Calculated properties

Cu2GeTe3 (#44) was studied in r2SCAN+rVV10, where its elongation of the equilibrium morphology equals 1.05, its flatness of the equilibrium crystal shape equals 1.05, its surface energy weighted by Wulff facet area fractions equals 0.49 J m-2, its formation energy ΔEf for a 5 nm crystallite equals 0.005 eV atom⁻¹ and its sphericity of the Wulff shape equals 0.95.
Within DFT-r2SCAN, MoN3Y (#15) is found to have an elongation of the equilibrium morphology of 1.2, a flatness of the equilibrium crystal shape of 1.256, an area fraction of the dominant facet family in the Wulff shape of 38 %, a surface energy weighted by Wulff facet area fractions of 1.32 J m-2, a formation energy ΔEf for a 5 nm crystallite of -0.953 eV atom⁻¹ and a sphericity of the Wulff shape of 0.90.
Within r2SCAN+rVV10, ScTe4Zr2 (#12) is found to have an elongation of the equilibrium morphology of 1.03, a flatness of the equilibrium crystal shape of 1.595, an area fraction of the dominant facet family in the Wulff shape of 40 %, a surface energy weighted by Wulff facet area fractions of 0.62 J m-2, a formation energy ΔEf for a 5 nm crystallite of -1.054 eV atom⁻¹ and a sphericity of the Wulff shape of 0.86.
YNi2 (Fd-3m) was studied in DFT-r2SCAN, where its elongation of the equilibrium morphology equals 1, its flatness of the equilibrium crystal shape equals 1, its surface energy weighted by Wulff facet area fractions equals 1.604 J m-2, its formation energy ΔEf for a 5 nm crystallite equals -0.183 eV atom⁻¹ and its sphericity of the Wulff shape equals 0.98.
Within DFT-r2SCAN, Co3O10Sr4 (#14) is found to have an elongation of the equilibrium morphology of 1.12, a flatness of the equilibrium crystal shape of 1.17, an area fraction of the dominant facet family in the Wulff shape of 30 %, a surface energy weighted by Wulff facet area fractions of 0.879 J m-2, a formation energy ΔEf for a 5 nm crystallite of -2.063 eV atom⁻¹ and a sphericity of the Wulff shape of 0.90.
Within DFT-r2SCAN, Ca3GaGe3 (Imm2) is found to have an elongation of the equilibrium morphology of 1.1, a flatness of the equilibrium crystal shape of 1.159, a surface energy weighted by Wulff facet area fractions of 0.63 J m-2, a formation energy ΔEf for a 5 nm crystallite of -0.537 eV atom⁻¹ and a sphericity of the Wulff shape of 0.88.
Within r2SCAN+rVV10, GeSc6Te5 (#12) is found to have an elongation of the equilibrium morphology of 1.02, a flatness of the equilibrium crystal shape of 1.01, an area fraction of the dominant facet family in the Wulff shape of 60 %, a surface energy weighted by Wulff facet area fractions of 0.645 J m-2, a formation energy ΔEf for a 5 nm crystallite of -1.168 eV atom⁻¹ and a sphericity of the Wulff shape of 0.83.
Within DFT-r2SCAN, La2Co2Te (P63/mmc) is found to have an elongation of the equilibrium morphology of 1, a flatness of the equilibrium crystal shape of 1.078, an area fraction of the dominant facet family in the Wulff shape of 54 %, a surface energy weighted by Wulff facet area fractions of 0.88 J m-2, a formation energy ΔEf for a 5 nm crystallite of -0.526 eV atom⁻¹ and a sphericity of the Wulff shape of 0.96.
SrLaNiO4 (I4mm) was studied in DFT-r2SCAN, where its elongation of the equilibrium morphology equals 1, its flatness of the equilibrium crystal shape equals 1.255, its area fraction of the dominant facet family in the Wulff shape equals 33 %, its surface energy weighted by Wulff facet area fractions equals 1.13 J m-2, its formation energy ΔEf for a 5 nm crystallite equals -2.534 eV atom⁻¹ and its sphericity of the Wulff shape equals 0.92.
Within DFT-r2SCAN, P2Ru3SiZr3 (#189) is found to have an elongation of the equilibrium morphology of 1, a flatness of the equilibrium crystal shape of 1.04, a surface energy weighted by Wulff facet area fractions of 1.948 J m-2, a formation energy ΔEf for a 5 nm crystallite of -0.943 eV atom⁻¹ and a sphericity of the Wulff shape of 0.92.
Within DFT-r2SCAN, infinite-layer CuO2Sr is found to have an elongation of the equilibrium morphology of 1, a flatness of the equilibrium crystal shape of 1.25, an area fraction of the dominant facet family in the Wulff shape of 41 %, a surface energy weighted by Wulff facet area fractions of 1.114 J m-2, a formation energy ΔEf for a 5 nm crystallite of -1.817 eV atom⁻¹ and a sphericity of the Wulff shape of 0.95.
Fe4Ni5 (#139) was studied in DFT-r2SCAN, where its elongation of the equilibrium morphology equals 1, its flatness of the equilibrium crystal shape equals 1, its area fraction of the dominant facet family in the Wulff shape equals 51 %, its surface energy weighted by Wulff facet area fractions equals 2.33 J m-2, its formation energy ΔEf for a 5 nm crystallite equals 0.125 eV atom⁻¹ and its sphericity of the Wulff shape equals 0.95.